Computed values

According to r2SCAN+rVV10, C24H26Cl2CoN4O16 (P-1) has a stiffness matrix element C44 of 7.9 GPa, a stiffness matrix element C55 of 11.2 GPa, a stiffness matrix element C66 of 7.9 GPa, a stiffness matrix element C14 of -0.7 GPa, a stiffness matrix element C15 of -2.3 GPa and a stiffness matrix element C16 of 4.4 GPa.